Simulation summary

Compound  Symmetry  Theory  Result
Er2Cu(SO4)2(TeO3)2  P-1  r2SCAN meta-GGA  magnitude of the Cu spin magnetic moment with spin-orbit coupling, excluding 4f moments 0.68 μB
TbCmV2O8  I-4m2, No. 119  r2SCAN meta-GGA  sizes of spin moments without 4f moments (with spin-orbit coupling, Cm) 6.10 μB; total m_s (with SOC, excl. 4f) 6.84 μB per formula unit